Calculated properties

Calculations on orthorhombic SbNbCS (Imm2) with DFT (PBEsol) yield a cell volume (8 atoms) of 133.0 Å³.
With r2SCAN meta-GGA, we obtain for tetragonal SrZrPt₂ (P4/mmm) a unit cell volume (Z = 1) of 87.07 Å³ and a volume per atom of 21.77 Å³.
With r2SCAN+U, we obtain for CuF2 (Pbca) a volume of the conventional unit cell (12 atoms) of 130.0 Å³.
With DFT (PBE), we obtain for SnSeO5 (Pnma) a unit-cell volume of 475.2 Å³ and a number of formula units Z of 4.
Calculations on Ni3TeO6 (R3) with PBE+U yield a volume of the conventional unit cell (hexagonal axes) of 322.2 Å³, a number of formula units Z of 3 and a volume per atom of 10.74 Å³.
Calculations on tetragonal CaZrO₃ (P4mm) with r2SCAN meta-GGA yield a conventional cell volume of 70.99 Å³ and a number of atoms in the cell of 5.
Calculations on Ni3O2 (R-3m) with PET-MAD-S 1.6 (machine-learned potential) yield a unit-cell volume (hexagonal axes, 15 atoms) of 161.9 Å³ and a volume per atom of 10.79 Å³.
With r2SCAN meta-GGA, we obtain for orthorhombic Mn₂Co₃Tl (Cmmm) a unit cell volume of 162.3 Å³, a number of atoms in the cell of 12 and a volume per atom of 13.53 Å³.
Calculations on MoTcBr7 (Amm2) with r2SCAN+rVV10 yield a unit cell volume (Z = 4) of 1110 Å³ and a volume per atom of 30.82 Å³.
Calculations on tetragonal Mn₃PtN (P-4m2) with MACE-MPA-0 (machine-learned potential) (remark: doubtful) yield a unit-cell volume (5 atoms) of 59.55 Å³ and a volume per atom of 11.91 Å³.
With PET-OMAD-S (machine-learned potential), we obtain for orthorhombic PdPt₅Ge₃ (Amm2) a conventional cell volume (18 atoms) of 271.1 Å³ and a volume per atom of 15.06 Å³.
With GFN1-xTB (tight binding), we obtain for monoclinic Nb₆V (C2/m) a volume of the unit cell (Z = 2) of 241.1 Å³ and a volume per atom of 17.22 Å³.
Calculations on orthorhombic YPtGe₂ (Immm) with r2SCAN meta-GGA yield a unit-cell volume of 617.9 Å³ and a number of atoms in the cell of 32.
With DFT (PBE), we obtain for rhombohedral Al₆PAs₄Sb (R3) a unit cell volume (hexagonal axes) of 865.8 Å³ and a number of atoms in the cell of 36.
With PET-OMAD-S (machine-learned potential), we obtain for tetragonal ZnGa₂Te₄ (P-42m) a volume of the unit cell of 206.5 Å³ and a number of formula units Z of 1.
Calculations on Pd4SeS3 (P-1) with r2SCAN meta-GGA yield a unit cell volume of 288.1 Å³ and a number of formula units Z of 2.
With DFT (PBEsol), we obtain for hexagonal Ca₃PtGa₃Sn₂ (P-62m) a cell volume V of 197.3 Å³, a number of formula units Z of 1 and a volume per atom of 21.92 Å³.
Calculations on CsScBr3 (Pm-3m) with PET-MAD-S 1.6 (machine-learned potential) yield a cell volume V of 160.3 Å³ and a number of atoms in the cell of 5.
With DFT-LDA, we obtain for hexagonal close-packed Cd a volume of the unit cell (2 atoms) of 39.60 Å³.
With rVV10, we obtain for beta-YF₃ a unit-cell volume (16 atoms) of 196.0 Å³.
With r2SCAN+rVV10, we obtain for orthorhombic La₃InO₆ (Cmc2₁) a unit-cell volume of 651.2 Å³ and a number of formula units Z of 4.
Calculations on Zr6PbBi (P-4m2) with r2SCAN meta-GGA yield a unit cell volume of 367.7 Å³ and a number of formula units Z of 2.
With PET-OMat-S (machine-learned potential), we obtain for rhombohedral Ta₂V₃Al (R-3m) a conventional cell volume (hexagonal axes, 18 atoms) of 274.8 Å³.
Calculations on monoclinic CuVO₃ (Cm) with PET-OMAD-S (machine-learned potential) yield a unit cell volume (Z = 2) of 152.1 Å³ and a volume per atom of 15.21 Å³.
With MACE-MPA-0 (machine-learned potential), we obtain for MnP-type PtGe (Pnma) a conventional cell volume of 134.2 Å³ and a number of atoms in the cell of 8.
With r2SCAN meta-GGA, we obtain for TiAs (P-6m2) a volume of the conventional unit cell of 35.16 Å³ and a number of atoms in the cell of 2.
With r2SCAN meta-GGA, we obtain for Ba2Sn3O8 (C2/m) a unit-cell volume (26 atoms) of 422.0 Å³ and a volume per atom of 16.23 Å³.
With HSE06 hybrid DFT, we obtain for rhombohedral MgCdZn₂Te₄ (R3m) a unit cell volume (hexagonal axes, 24 atoms) of 761.8 Å³.
Calculations on rhombohedral ordered Sn₀.₅Ge₀.₂₅Si₀.₂₅ (R3m) with DFT-LDA yield a volume of the unit cell (hexagonal axes, 12 atoms) of 323.9 Å³ and a volume per atom of 26.99 Å³.
With DFT (PBEsol), we obtain for orthorhombic Ta₃V₂N₅ (Amm2) a volume of the unit cell (20 atoms) of 196.3 Å³.
With r2SCAN meta-GGA, we obtain for tetragonal ZrO₂ a conventional cell volume (6 atoms) of 67.80 Å³.
Calculations on monoclinic Sc₃BiS₆ (P2₁/m) with HSE06 hybrid DFT yield a unit-cell volume of 417.2 Å³, a number of atoms in the cell of 20 and a volume per atom of 20.86 Å³.